Calculations on AgRhSe2 (space group No. 166) with MACE-MPA-0 (machine-learned potential) yield an elastic stiffness constant C11 of 90.36 GPa, an elastic stiffness constant C12 of 59.72 GPa, an elastic stiffness constant C13 of 52.02 GPa, an elastic stiffness constant C33 of 69.06 GPa and an elastic stiffness constant C44 of -7.28 GPa. With PET-OMat-S (machine-learned potential), we obtain for Mn2FeIn (space group F-43m) (remark: not the ground state) an elastic stiffness constant C11 of 88.92 GPa, an elastic stiffness constant C12 of 89.76 GPa and an elastic stiffness constant C44 of 69.46 GPa. Calculations on Hg2CaGe (space group No. 225) with r2SCAN (remark: doubtful: the cell is unstable against strain in DFT) yield an elastic stiffness constant C11 of 45.95 GPa, an elastic stiffness constant C12 of 55.31 GPa and an elastic stiffness constant C44 of 12.63 GPa. With r2SCAN, we obtain for Cd3SnTe4 (space group I-42m) (remark: doubtful: the cell is unstable against strain in DFT) an elastic stiffness constant C11 of 42.70 GPa, an elastic stiffness constant C12 of 33.09 GPa, an elastic stiffness constant C13 of 32.67 GPa, an elastic stiffness constant C33 of 42.73 GPa and an elastic stiffness constant C44 of -10.03 GPa.